Simulation summary

compound	space group	theory	result
NiTi2Te4	C2/m	r2SCAN	states at the Fermi level per eV per atom of its element (Ni 3d) 0.51; states at the Fermi level per eV per atom of its element (Ti 3d) 0.99; states at the Fermi level per eV per atom of its element (Te 5s) 0.013; states at the Fermi level per eV per atom of its element (Te 5p) 0.16
TiTaB2	Amm2	r2SCAN	states at the Fermi level per eV per atom of its element (Ti 3d) 0.72; states at the Fermi level per eV per atom of its element (Ta 5d) 0.54; states at the Fermi level per eV per atom of its element (B 2p) 0.071
BaZnSbF	P4/nmm	r2SCAN	states at the Fermi level per eV per atom of its element (Ba 5d) 0.021; states at the Fermi level per eV per atom of its element (Zn 3d) 0.006; states at the Fermi level per eV per atom of its element (Sb 5s) 0.00; states at the Fermi level per eV per atom of its element (Sb 5p) 0.19; states at the Fermi level per eV per atom of its element (F 2p) 0.002
Sc4PdPt2Ag	R-3m	r2SCAN	states at the Fermi level per eV per atom of its element (Sc 3d) 0.59; states at the Fermi level per eV per atom of its element (Pd 4d) 0.25; states at the Fermi level per eV per atom of its element (Pt 5d) 0.19; states at the Fermi level per eV per atom of its element (Ag 4d) 0.056